Computed values

| crystal | space group | case | functional | remark | formation energy (EF = Eg/2) [eV] |
|---|---|---|---|---|---|
| stannite CdAg2GeSe4 | - | point defect H_i, in the growth that favours it most | r²SCAN+rVV10 with HSE06 band edges | - | 1.21 |
| Cu6TaNbSe8 | F-43m | N on Se's site, site 16e at 0.12 0.12 0.12, in the growth that favours it most | r²SCAN with HSE06 band edges | further charges may be stable | 2.18 |
| ordered Sb2Se0.75S2.25 | P-1, No. 2 | point defect H_i, in the growth that favours it most | r²SCAN+rVV10 with HSE06 band edges | - | 0.84 |
| BiZnSr2P | P2_1/m, No. 11 | point defect C_Bi, in the growth that favours it most | r²SCAN+rVV10 with HSE06 band edges | - | 3.39 |
| Ba2Sc2B4O11 | C2/c, No. 15 | point defect O_i, in the growth that favours it most | r²SCAN with HSE06 band edges | further charges may be stable | 1.65 |
| Cu2ZnGeTe3S | Cm | V on Zn's site, in the growth that favours it most | r²SCAN+rVV10 with HSE06 band edges | - | 1.19 |
| zinc-blende ZnS | F-43m | F on S's site, in the growth that favours it most | r²SCAN with HSE06 band edges | - | 1.01 |
| Sr2P2S6 | P21/c | O on S's site, site 4e at 0.09 0.2 0.94, in the growth that favours it most | r²SCAN with HSE06 band edges | further charges may be stable | 0.45 |
| CdZn2S3 | Cc | interstitial S, in the growth that favours it most | r²SCAN with HSE06 band edges | - | 2.01 |
| ordered Mg0.25Cd0.5Zn0.25Te | I-4, No. 82 | point defect Tm_Cd, site 2c at 0 0.5 0.25, in the growth that favours it most | r²SCAN+rVV10 with HSE06 band edges | further charges may be stable | 0.97 |
| Sc2SeS2 | Immm, No. 71 | point defect S_Se, in the growth that favours it most | r²SCAN with HSE06 band edges | - | 0.10 |
| SrGa2O4 | P21 | interstitial O, in the growth that favours it most | r²SCAN with HSE06 band edges | - | 2.15 |
| ordered Sr2.5Ca0.5AlO4F | Fmm2, No. 42 | point defect H_i, in the growth that favours it most | r²SCAN with HSE06 band edges | - | 0.99 |
| Sn5BF13 | P2_1/c, No. 14 | point defect Si_B, in the growth that favours it most | r²SCAN+rVV10 with HSE06 band edges | further charges may be stable | 1.10 |
| ordered ZnTe0.5Se0.5 | P3m1, No. 156 | point defect Se_i, in the growth that favours it most | r²SCAN+rVV10 with HSE06 band edges | further charges may be stable | 2.33 |
| NbK3Se4 | Pnma, No. 62 | point defect Mo_Nb, in the growth that favours it most | r²SCAN+rVV10 with HSE06 band edges | - | -0.06 |